compound  symmetry  system  functional  result
orthorhombic Al₃Ca₄Ge  Pmm2  -  r2SCAN meta-GGA  E_hull 80 meV/atom; cohesive energy 3.27 eV/atom; DOS at the Fermi level 0.57 per eV per atom; band-structure Sommerfeld coefficient γ_band 10.88 mJ/(mol K²); density ρ 2.37 g cm⁻³
tetragonal AuCoP  P4/nmm  -  PBEsol+DMFT  electronic heat capacity coefficient 4.617 mJ/(mol K²)
tetragonal InCo₂Zr₂  P4/mbm  -  r2SCAN meta-GGA  heat capacity Cp at 300 K 122.5 J/(mol K); specific heat c at T = 300 K 0.295 J/(g K); electronic heat capacity 2.5 J/(mol K)
tetragonal RhFeMgO₄  P4₁22  -  r2SCAN+U  vibrational entropy at 50 K 3.5 J/(mol K); vibrational entropy at 100 K 18.2 J/(mol K); vibrational entropy at 200 K 64.4 J/(mol K); vibrational entropy at 298 K 109.2 J/(mol K); vibrational entropy at 600 K 212.1 J/(mol K); vibrational entropy at 1000 K 296.8 J/(mol K)
monoclinic MnNaRb₂O₄  P2₁/m  -  r2SCAN+U  vibrational entropy at 50 K 32.0 J/(mol K); vibrational entropy at 100 K 85.6 J/(mol K); vibrational entropy at 200 K 171.2 J/(mol K); vibrational entropy at 298 K 233.6 J/(mol K); vibrational entropy at 600 K 357.6 J/(mol K); vibrational entropy at 1000 K 455.2 J/(mol K)
tetragonal Sn₄CuPd₃Ba₂  P-4m2  -  r2SCAN meta-GGA  E_hull 28 meV/atom; cohesive energy 3.98 eV/atom; DOS at the Fermi level 0.50 per eV per atom; band-structure Sommerfeld coefficient γ_band 11.7 mJ/(mol K²); density ρ 7.73 g cm⁻³; DFT+SOC formation energy -0.645 eV/atom
Nd2AlGe6  C2/m  -  r2SCAN meta-GGA  E_hull 21 meV/atom; DOS at the Fermi level 0.24 per eV per atom; band-structure Sommerfeld coefficient γ_band 5.13 mJ/(mol K²); density ρ 6.54 g cm⁻³
orthorhombic NiYLa₂  Pnma  -  r2SCAN meta-GGA  E_hull 26 meV/atom; cohesive energy 4.32 eV/atom; DOS at the Fermi level 1.12 per eV per atom; band-structure Sommerfeld coefficient γ_band 10.52 mJ/(mol K²); density ρ 6.00 g cm⁻³
monoclinic GaAu₆Sb₂  C2/m  -  r2SCAN meta-GGA  E_hull 88 meV/atom; cohesive energy 3.15 eV/atom; DOS at the Fermi level 0.35 per eV per atom; band-structure Sommerfeld coefficient γ_band 7.38 mJ/(mol K²); density ρ 12.62 g cm⁻³; DFT+SOC formation energy 0.015 eV/atom
SnSiSe3  P-31m  -  r2SCAN+rVV10  E_hull 49 meV/atom; cohesive energy 3.72 eV/atom; DOS at the Fermi level 0.38 per eV per atom; band-structure Sommerfeld coefficient γ_band 4.50 mJ/(mol K²); density ρ 4.99 g cm⁻³; DFT+SOC formation energy -0.440 eV/atom
CaZnO2  Pna21  -  r2SCAN meta-GGA  molar heat capacity at constant volume at 50 K 14.8 J/(mol K); molar heat capacity at constant volume at 100 K 36.4 J/(mol K); molar heat capacity at constant volume at 200 K 67.2 J/(mol K); molar heat capacity at constant volume at 298 K 81.6 J/(mol K); molar heat capacity at constant volume at 600 K 94.4 J/(mol K); molar heat capacity at constant volume at 1000 K 98.0 J/(mol K)
tetragonal SnHf₃  I4/mmm  -  a learned potential, harmonic, at constant volume, without any electrons' part, on a structure that the potential relaxed and DFT didn't  harmonic heat capacity at 298 K by a learned potential 97.2 J/(mol K)
tetragonal Ni₈P (110) surface  I4/mmm  d_slab = 10.3 Å  PBEsol+DMFT  electronic heat capacity coefficient 94.95 mJ/(mol K²)
monoclinic CuLaC  C2/m  -  r2SCAN meta-GGA  E_hull 28 meV/atom; cohesive energy 5.38 eV/atom; DOS at the Fermi level 0.56 per eV per atom; band-structure Sommerfeld coefficient γ_band 3.96 mJ/(mol K²); density ρ 6.29 g cm⁻³
cubic WV₄Ti  F-43m  -  PBEsol+DMFT  electronic heat capacity coefficient 34.926 mJ/(mol K²)
monoclinic Ti₃Bi₄O₁₂  -  -  r2SCAN meta-GGA  molar heat capacity at constant volume at 50 K 84 J/(mol K); molar heat capacity at constant volume at 100 K 177 J/(mol K); molar heat capacity at constant volume at 200 K 312 J/(mol K); molar heat capacity at constant volume at 298 K 380 J/(mol K); molar heat capacity at constant volume at 600 K 445 J/(mol K); molar heat capacity at constant volume at 1000 K 464 J/(mol K)
Cs2Pb(NO3)2Cl2  I41/amd  -  r2SCAN meta-GGA  vibrational entropy at 50 K 90 J/(mol K); vibrational entropy at 100 K 202 J/(mol K); vibrational entropy at 200 K 343 J/(mol K); vibrational entropy at 298 K 436 J/(mol K); vibrational entropy at 600 K 620 J/(mol K); vibrational entropy at 1000 K 772 J/(mol K)
orthorhombic Zn₂Pt₅Ni  Pbam  -  r2SCAN meta-GGA  E_hull 21 meV/atom; cohesive energy 4.85 eV/atom; DOS at the Fermi level 0.71 per eV per atom; band-structure Sommerfeld coefficient γ_band 13.44 mJ/(mol K²); density ρ 16.97 g cm⁻³; DFT+SOC formation energy -0.331 eV/atom
SrNi12Si6  R-3m  -  r2SCAN meta-GGA  E_hull 86 meV/atom; cohesive energy 4.96 eV/atom; DOS at the Fermi level 0.52 per eV per atom; band-structure Sommerfeld coefficient γ_band 23.6 mJ/(mol K²); density ρ 6.56 g cm⁻³
tetragonal FeNb₂B₂  P4/mbm  -  r2SCAN meta-GGA  E_hull 19 meV/atom; cohesive energy 6.64 eV/atom; DOS at the Fermi level 0.32 per eV per atom; band-structure Sommerfeld coefficient γ_band 3.80 mJ/(mol K²); density ρ 7.65 g cm⁻³
monoclinic Ga₆ZnCu  C2/m  -  r2SCAN meta-GGA  E_hull 75 meV/atom; cohesive energy 2.77 eV/atom; DOS at the Fermi level 0.27 per eV per atom; band-structure Sommerfeld coefficient γ_band 5.12 mJ/(mol K²); density ρ 6.73 g cm⁻³
tetragonal Ru₄FeHf₃  P4/mmm  -  r2SCAN meta-GGA  E_hull 36 meV/atom; cohesive energy 6.73 eV/atom; DOS at the Fermi level 0.25 per eV per atom; band-structure Sommerfeld coefficient γ_band 4.72 mJ/(mol K²); density ρ 12.93 g cm⁻³; DFT+SOC formation energy -0.620 eV/atom
tetragonal In₃FeSc₄  P4/mmm  -  PBEsol+DMFT  electronic heat capacity coefficient 21.896 mJ/(mol K²)
Hg2Mn3O8  C2/m  -  r2SCAN+U  vibrational entropy at 50 K 25 J/(mol K); vibrational entropy at 100 K 70 J/(mol K); vibrational entropy at 200 K 165 J/(mol K); vibrational entropy at 298 K 252 J/(mol K); vibrational entropy at 600 K 445 J/(mol K); vibrational entropy at 1000 K 602 J/(mol K)